Simulation summary

When TcP (Pnma, #62) is calculated with DFT (r2SCAN), the conventional cell volume (Z = 4) is 108.2 Å³.
When Sn3CdPb2Te6 (P4/mmm, #123) is calculated with DFT (PBEsol), the unit-cell volume is 372.4 Å³ and the number of formula units Z is 1.
When Mo3GaN5 (Cm, #8) is calculated with DFT (r2SCAN), the unit cell volume (108 atoms) is 1119 Å³.
We ran r2SCAN+D3(BJ) on Ce2GeCl2 (P-3m1, #164) and found that its cell volume V (Z = 1) is 140.0 Å³.
We ran DFT (PBEsol) on NaCuZrTe3 (Pnma) and found that its unit cell volume is 633.1 Å³ and its number of formula units Z is 4.
We ran PBE+D3(BJ) on TiS2 (P-3m1, #164) and found that its cell volume V is 53.78 Å³ and its number of formula units Z is 1.
When InAuO2 (I-42d, #122) is calculated with DFT (PBEsol), the cell volume is 257.8 Å³, the number of atoms in the cell is 16 and the volume per atom is 16.11 Å³.
When Cs3H2F (Immm, #71) is calculated with BLYP, the cell volume V is 394.8 Å³, the number of formula units Z is 2 and the volume per atom is 32.90 Å³.
When LuSF (R-3m) is calculated with hybrid DFT (HSE06), the volume of the unit cell (hexagonal axes) is 334.1 Å³, the number of formula units Z is 6 and the volume per atom is 18.56 Å³.
We ran DFT (PBE) on ordered Ta0.5Nb0.5C (P-6, #174) and found that its volume of the conventional unit cell is 146.7 Å³, its number of atoms in the cell is 12 and its volume per atom is 12.22 Å³.
When Nb2TaHfC4 (Cmmm, #65) is calculated with SevenNet-l3i5 (machine-learned potential), the unit cell volume (Z = 2) is 186.1 Å³.
We ran DFT (PBEsol) on RuCr3Nb2 (R-3m, #166) and found that its volume of the unit cell (hexagonal axes) is 250.0 Å³, its number of formula units Z is 3 and its volume per atom is 13.89 Å³.